{"compound": "ordered Ba3GeBr1.5Cl0.5", "space_group": "C2/m", "method": "r²SCAN+rVV10", "magnitude of e²qQ/h at the Cl site [MHz]": 4.46, "highest pure quadrupole resonance frequency of chlorine [MHz]": 2.27}
{"compound": "PdRh2Si2", "space_group": "P4/mbm", "method": "r²SCAN", "imaginary part of the interband dielectric function at 0.5 eV": 60, "imaginary part of the interband dielectric function at 0.75 eV": 34, "imaginary part of the interband dielectric function at 1 eV": 27, "imaginary part of the interband dielectric function at 1.25 eV": 25, "imaginary part of the interband dielectric function at 1.5 eV": 22, "imaginary part of the interband dielectric function at 2 eV": 8.9}